Simulation summary

formula  symmetry  method  result
LiSrN  P42/mmc  DFT (PBE)  unit cell volume 109.7 Å³; number of atoms in the cell 6
CrSc₇Au₈S₁₆  R-3m  r²SCANh  volume of the unit cell (hexagonal axes) 2140 Å³; number of formula units Z 3
Ruddlesden–Popper Sr3Ti2O7  I4/mmm  DFT (PBE)  unit cell volume (24 atoms) 317.0 Å³; volume per atom 13.21 Å³
hexagonal BaAl2O4  P63  DFT (r2SCAN)  unit cell volume (Z = 8) 832.2 Å³
ordered In₀.₅Al₀.₅N  P3m1  revPBE  unit cell volume (4 atoms) 53.80 Å³
HgMgI₄  P2₁/m  PBE+D3(BJ)  volume of the conventional unit cell 476.9 Å³; number of formula units Z 2; volume per atom 39.74 Å³
PdLaGe  I4₁md  HSE12s  volume of the conventional unit cell (Z = 4) 277.9 Å³; volume per atom 23.16 Å³
CdI  P6₃/mmc  r²SCAN+rVV10  unit cell volume 295.6 Å³; number of atoms in the cell 8